formula, space group, theory, result
scandium manganese silicide ScMn2Si2, I4/mmm, r²SCAN+rVV10, unit cell volume (Z = 2) 145.9 Å³; volume per atom 14.59 Å³
SiO2, Cc, Tersoff (force field), unit cell volume 379.4 Å³; number of atoms in the cell 24